BaIn2Te2S2 in Cccm | r2SCAN+rVV10 | density 4.88 g/cm3 | formation energy with respect to competing phases 46 meV per atom | cohesive energy of the solid 3.77 eV per atom
monoclinic NiTi4S8 in C2/m | r2SCAN | density 3.67 g/cm3 | formation energy with respect to competing phases -2 meV per atom | cohesive energy of the solid 5.04 eV per atom | DOS at E_F 0.33 per eV per atom
orthorhombic Sr2PbTi4SnO12 in Imm2 | r2SCAN | density 5.56 g/cm3 | formation energy with respect to competing phases 25 meV per atom | cohesive energy of the solid 6.11 eV per atom
monoclinic YMo2N5 in C2 | r2SCAN+rVV10 | density 6.79 g/cm3 | formation energy with respect to competing phases -81 meV per atom | cohesive energy of the solid 6.03 eV per atom
orthorhombic La3Rh4In4 in Immm | r2SCAN (remark: elastically unstable) | density 8.62 g/cm3
rhombohedral AgCrSe2 in R3m | r2SCAN+rVV10 | density 6.33 g/cm3 | formation energy with respect to competing phases 1 meV per atom | cohesive energy of the solid 3.65 eV per atom
orthorhombic Ca2Mg2SiGe in Imma | HSE06 | density 2.694 g/cm3 | mean nearest-neighbour distance 2.879 Å | lattice parameter a 6.214 Å | unit cell dimension b 6.214 Å | c-axis length 14.65 Å | avg. distance from Ge to its 9 NNs 3.011 Å
orthorhombic K3Ag2F7 in Ccce | r2SCAN | density 3.82 g/cm3
orthorhombic RbNaTa2O6 in Amm2 | r2SCAN+rVV10 | density 7.45 g/cm3 | formation energy with respect to competing phases 16 meV per atom | cohesive energy of the solid 6.45 eV per atom
rhombohedral Sc3TaS7 in R-3 | r2SCAN | density 3.78 g/cm3 | formation energy with respect to competing phases 61 meV per atom | cohesive energy of the solid 5.47 eV per atom
orthorhombic ScSbTe3 in Pnma | r2SCAN+D4 | density 5.57 g/cm3 | formation energy with respect to competing phases 22 meV per atom
tetragonal Ga2Te5 in I4/m | r2SCAN+rVV10 | density 5.87 g/cm3 | formation energy with respect to competing phases -15 meV per atom | cohesive energy of the solid 2.94 eV per atom; vs measured: density 5.85 g/cm³ (tetragonal, single crystal, directly measured density)